vdW-DF gives Ni2InAl3 [Fmm2] a cell volume of 394.3 Å³ and a number of formula units Z of 4. r2SCAN meta-GGA predicts that Tb3Zn11 [Immm] has a cell volume of 488.0 Å³ and a number of formula units Z of 2.